Simulation summary

double perovskite Cs2NaInF6 by r2SCAN meta-GGA → αe 4.32, electron polaron stabilization energy 165 meV, polaron mass for electrons 1.6 mₑ, effective LO phonon energy ħω_LO 36 meV
beta-BiI in C2/m by r²SCAN+rVV10 and r²SCAN → αe 0.828, electron polaron stabilization energy 9.3 meV, polaron mass for electrons 0.25 mₑ, effective LO phonon energy ħω_LO 12 meV
Ca2BiScO6 in P2_1/c, monoclinic by r2SCAN meta-GGA → αe 2.33, electron polaron stabilization energy 153 meV, polaron mass for electrons 1.2 mₑ, effective LO phonon energy ħω_LO 64 meV
Cu2BeSiTe4 in I-42m, tetragonal by r²SCAN+rVV10 and r²SCAN → αe 0.090, electron polaron stabilization energy 3.7 meV, polaron mass for electrons 0.27 mₑ, hole polaron coupling constant (Froehlich alpha) 0.107, binding energy of the hole polaron 4.4 meV, m_pol (holes) 0.32 mₑ
TlBiS2 in R-3m by r²SCAN+rVV10 and r²SCAN → αe 0.638, electron polaron stabilization energy 17 meV, polaron mass for electrons 0.20 mₑ, hole polaron coupling constant (Froehlich alpha) 0.692, binding energy of the hole polaron 19 meV, m_pol (holes) 0.24 mₑ
Ca(H2PO4)2·H2O in P-1, triclinic by r²SCAN+rVV10 and r²SCAN → αe 2.92, electron polaron stabilization energy 212 meV, polaron mass for electrons 1.1 mₑ, hole polaron coupling constant (Froehlich alpha) 11.7, effective LO phonon energy ħω_LO 70 meV
potassium magnesium hydride in Pm-3m, cubic by r2SCAN meta-GGA → αe 1.18, electron polaron stabilization energy 153 meV, polaron mass for electrons 0.46 mₑ, hole polaron coupling constant (Froehlich alpha) 1.75, binding energy of the hole polaron 227 meV, m_pol (holes) 1.1 mₑ
boron monosulfide in P-3m1, trigonal by r²SCAN+rVV10 and r²SCAN → αe 0.114, electron polaron stabilization energy 9.7 meV, polaron mass for electrons 0.46 mₑ, hole polaron coupling constant (Froehlich alpha) 0.151, binding energy of the hole polaron 13 meV, m_pol (holes) 0.65 mₑ
monoclinic Y2O3 in C2/m by r2SCAN meta-GGA → αe 3.26, electron polaron stabilization energy 221 meV, hole polaron coupling constant (Froehlich alpha) 4.90, binding energy of the hole polaron 339 meV, effective LO phonon energy ħω_LO 64 meV
Sr4GeN4 in C2/c, monoclinic by r2SCAN meta-GGA → αe 1.04, electron polaron stabilization energy 53 meV, polaron mass for electrons 0.36 mₑ
Ca2Ga2O5 in Ima2, orthorhombic by r2SCAN meta-GGA → αe 1.68, electron polaron stabilization energy 116 meV, polaron mass for electrons 0.46 mₑ, hole polaron coupling constant (Froehlich alpha) 3.86, binding energy of the hole polaron 280 meV, effective LO phonon energy ħω_LO 68 meV
Li4(OH)3Br in P2_1/m, monoclinic by r2SCAN meta-GGA → αe 2.52, electron polaron stabilization energy 153 meV, polaron mass for electrons 0.91 mₑ, hole polaron coupling constant (Froehlich alpha) 8.40, effective LO phonon energy ħω_LO 59 meV